DFT results

r2SCAN + spin-orbit coupling predicts that holes in Sr2MgBiP [Cmc21] (remark: The undoped crystal's own electrons and holes change the coefficient by 10 μV/K or more up to 10¹⁸ per cm³ at 900 K, and the second set's often at heavier doping and lower temperature too. Those values hang on the gap, and on giving electrons and holes the same relaxation time. r2SCAN usually makes a gap too narrow. HSE06 gives these bands a gap of 0.95 eV) has a S (600 K, doping 1e+18 cm⁻³) of 458 μV/K, a S (600 K, doping 1e+19 cm⁻³) of 269 μV/K, a S (600 K, doping 1e+20 cm⁻³) of 129 μV/K and a S (600 K, doping 1e+21 cm⁻³) of 52 μV/K.

r2SCAN + spin-orbit coupling gives CB electrons in La3Si6N11 [P4bm] a S (600 K, doping 1e+18 cm⁻³) of -763 μV/K, a S (600 K, doping 1e+19 cm⁻³) of -565 μV/K, a S (600 K, doping 1e+20 cm⁻³) of -367 μV/K and a S (600 K, doping 1e+21 cm⁻³) of -168 μV/K.